Computed values

Calculations on SrCaSn2O6 in Imm2 with DFT (LDA) yield a cell volume V of 251.7 Å³ and a number of formula units Z of 2.

With DFT (PBEsol), we obtain for cubic MgZnAl₄S₈ in F4̄3m, cubic a cell volume V (56 atoms) of 1020 Å³.

With MACE-MPA-0 (machine-learned potential), we obtain for ScHOSe in P21/m a cell volume V (8 atoms) of 116.3 Å³.

With AM05, we obtain for Nb2MoPt in Fm-3m a cell volume V of 261.1 Å³ and a number of formula units Z of 4.

Calculations on TaO2 in I41/a with DFT (r2SCAN) yield a cell volume V of 559.7 Å³, a number of formula units Z of 16 and a volume per atom of 11.66 Å³.

Calculations on monoclinic Rb₂K₃IrO₆ in C2/m, monoclinic with DFT (r2SCAN) yield a cell volume V of 427.9 Å³ and a number of atoms in the cell of 24.

Calculations on Ba2MnF6 in I4/mmm with r2SCAN+U yield a cell volume V (18 atoms) of 284.0 Å³.

With DFT (r2SCAN), we obtain for LiHg2 in P6/mmm a cell volume V (3 atoms) of 64.17 Å³.